DFT results

HfSi (hafnium monosilicide) in Cmcm by DFT-PBE -> unit cell volume (8 atoms) 160.9 Å³, volume per atom 20.12 Å³
AlHfVO6 in P2_1/m by DFT-r2SCAN -> unit cell volume 198.2 Å³, number of atoms in the cell 18, volume per atom 11.01 Å³